First-principles data

## trigonal NiLaSbO6 (P312)
DD-r2SCANH with spin-orbit coupling results
DD-r²SCANH Eg(min. direct) − Eg(fundamental): 0.02 eV

## double perovskite NbLuBa2O6
DD-r2SCANH with spin-orbit coupling results
DD-r²SCANH Eg(min. direct) − Eg(fundamental): 0.00 eV

## tetragonal silver zinc gallium telluride AgZnGaTe3 (I-42d)
DD-r2SCANH with spin-orbit coupling results
DD-r²SCANH Eg(min. direct) − Eg(fundamental): 0.00 eV

## chalcopyrite-ordered GaSb0.5As0.5
DD-r2SCANH with spin-orbit coupling results
DD-r²SCANH Eg(min. direct) − Eg(fundamental): 0.00 eV

## cubic silver tantalum telluride Ag3TaTe4 (P-43m)
DD-r2SCANH with spin-orbit coupling results
DD-r²SCANH Eg(min. direct) − Eg(fundamental): 0.49 eV